DFT results

Formula; Symmetry; Method; Unit-cell volume [Å³]; Number of formula units Z; Volume per atom [Å³]
K2Tl3GaBr6; C2/m; r²SCAN+rVV10; 830.4; 2; 34.60